At the r²SCAN+rVV10 level, HfTm₂Cs₂S₆ (space group C2/m) (remark: 4f levels left out) shows an E_hull of 0.0 meV atom⁻¹, a ρ of 5.13 g/cm^3 and a spin-orbit-corrected formation energy per atom of -2.102 eV atom⁻¹. At the DFT (r2SCAN) level, PdRaPoO₆ (space group P312) shows an E_hull of 5 meV atom⁻¹, a cohesive energy Ec of 4.00 eV atom⁻¹, a ρ of 7.03 g/cm^3 and a spin-orbit-corrected formation energy per atom of -1.176 eV atom⁻¹. At the r²SCAN+rVV10 level, ThAgRbSe₃ (space group Cmcm) shows an E_hull of 0.0 meV atom⁻¹, a cohesive energy Ec of 4.60 eV atom⁻¹, a ρ of 6.23 g/cm^3 and a spin-orbit-corrected formation energy per atom of -1.518 eV atom⁻¹. At the DFT (r2SCAN) level, Cu₂Y₂O₅ (space group C2/m) shows an E_hull of 61 meV atom⁻¹, a cohesive energy Ec of 5.79 eV atom⁻¹ and a ρ of 5.85 g/cm^3. Experiment gives In3NbCs7As5 (P-1) a density of 4.642 g/cm³ (triclinic, single crystal, calculated from unit cell, X-ray). At the r²SCAN+rVV10 level, In₃NbCs₇As₅ (space group P-1) shows an E_hull of 0.0 meV atom⁻¹, a cohesive energy Ec of 2.86 eV atom⁻¹ and a ρ of 4.67 g/cm^3. According to r²SCAN+U, MnZnF₆ (space group R-3) has an E_hull of 0.0 meV atom⁻¹ and a ρ of 4.16 g/cm^3. According to DFT (r2SCAN), RhAc₂K₂O₇ (space group R-3c) has an E_hull of 0.0 meV atom⁻¹, a cohesive energy Ec of 5.08 eV atom⁻¹, a ρ of 6.63 g/cm^3 and a spin-orbit-corrected formation energy per atom of -2.238 eV atom⁻¹. At the DFT (r2SCAN) level, Sn₅SrBa₄O₁₅ (space group P4/mmm) shows an E_hull of 7 meV atom⁻¹, a cohesive energy Ec of 5.21 eV atom⁻¹, a ρ of 7.00 g/cm^3 and a spin-orbit-corrected formation energy per atom of -2.454 eV atom⁻¹. At the DFT (r2SCAN) level, K5ClF4 (space group R-3m) shows an E_hull of 27 meV atom⁻¹, a cohesive energy Ec of 3.67 eV atom⁻¹ and a ρ of 2.44 g/cm^3. According to DFT (r2SCAN), MnLi₆S₄ (space group P4₂/nmc) has an E_hull of 11 meV atom⁻¹, a cohesive energy Ec of 3.66 eV atom⁻¹ and a ρ of 2.01 g/cm^3. According to DFT (r2SCAN), La2S6O21 (space group P-1) has an E_hull of 0.0 meV atom⁻¹, a cohesive energy Ec of 4.83 eV atom⁻¹ and a ρ of 3.25 g/cm^3. At the DFT (r2SCAN) level, WCaSrBaO₆ (space group P222) shows an E_hull of 16 meV atom⁻¹, a cohesive energy Ec of 6.14 eV atom⁻¹, a ρ of 6.29 g/cm^3 and a spin-orbit-corrected formation energy per atom of -3.045 eV atom⁻¹.